First-principles data

compound & system & method & surface ionization energy [eV] \\
\hline
rhombohedral perovskite CsGeCl$_3$(11$\bar{2}$0) surface & top layer Cl, then CsGeCl, from the bulk band edges & HSE06 & 5.34 \\